DFT results

YAsSe4 [P-1] was studied in r2SCAN+rVV10, where its computed bandgap in the monolayer limit equals 1.23 eV.
Tl2Te2O5 [P21/c] was studied in hybrid DFT (HSE06), where its computed bandgap in the monolayer limit equals 4.28 eV.
PdSeO3 [P21/m] was studied in hybrid DFT (HSE06), where its computed bandgap in the monolayer limit equals 2.96 eV.
Within hybrid DFT (HSE06), AgPuI4 [P2/m] is found to have a computed bandgap in the monolayer limit of 2.23 eV.